DFT results

Q: What does r²SCAN+rVV10 give for SrPb3Sn2Se6 (space group C2/m, no. 12)?
A: The electrons per atom (filled shells, Pb 6s) is 1.9, the band centre from the valence band top (filled shells, Pb 6s) is -7.79 eV, the electrons per atom (filled shells, Pb 6p) is 1.6, the electrons per atom (filled shells, Sn 5s) is 1.9, the band centre from the valence band top (filled shells, Sn 5s) is -5.88 eV and the electrons per atom (filled shells, Sn 5p) is 1.7.